First-principles data

Q: What does r²SCAN give for As2Ta (C2/m, #12)?
A: The Vzz at the Ta nucleus is -15.6 ×10²¹ V/m², the tantalum electric field gradient (EFG) asymmetry parameter is 0.37, the modulus of the tantalum nuclear quadrupole coupling e²Qq/h is 1195 MHz and the maximum tantalum nuclear quadrupole resonance (NQR) frequency is 252 MHz.

Q: What does r²SCAN give for Ni2S3Sn (P-3m1, #164)?
A: The Vzz at the Sn nucleus is -11.8 ×10²¹ V/m², the tin electric field gradient (EFG) asymmetry parameter is 0.04, the Vzz at the S nucleus is 3.78 ×10²¹ V/m², the sulfur electric field gradient (EFG) asymmetry parameter is 0.72, the modulus of the sulfur nuclear quadrupole coupling e²Qq/h is 6.34 MHz and the maximum sulfur nuclear quadrupole resonance (NQR) frequency is 3.43 MHz.